crystal	symmetry	functional	cell volume V (8 atoms) [Å³]	volume per atom [Å³]
Mn5PtSn2	P-4m2, no. 115	r2SCAN	130.3	16.29